Computed values

- VWSi$_4$ (#65): PBEsol bulk elastic modulus 209 GPa
- B2 LiMg (Pm-3m): PET-OMAD-S (machine-learned potential) polycrystalline longitudinal sound velocity 5.906 km/s, shear sound speed (polycrystalline) 3.425 km/s, Debye temperature derived from elastic moduli 418.3 K
- NbNi$_2$ZnSb$_2$ (#122): r²SCAN discrepancy between the Ni d states below E$_F$ and those of Cu 0.15 eV
- corundum-type In$_2$O$_3$: PBEsol (remark: doubtful) ε$_∞$ (isotropic average) 5.104, static refractive index n(0) averaged over directions 2.259 [measured: In2O3 (Ia-3): electronic permittivity 4.08 (single crystal); In2O3 (cubic, Tl2O3 type, Ia-3): refractive index 2.08 (at 589.3 nm)]